{"formula": "InAsSe3", "sg": "Cmc2_1, orthorhombic", "xc": "DD-RSH-CAM with spin-orbit coupling", "calculated DD-RSH-CAM minimum direct gap minus fundamental gap [eV]": 0.50}
{"formula": "FrAu", "sg": "Fm-3m", "xc": "DD-RSH-CAM with spin-orbit coupling", "calculated DD-RSH-CAM minimum direct gap minus fundamental gap [eV]": 0.00}